First-principles data

| Crystal | Space group | Method | Electronic permittivity in HSE06 |
|---|---|---|---|
| orthorhombic lithium lutetium silicate | #62 | HSE06, on the structure from r²SCANh | 2.93 |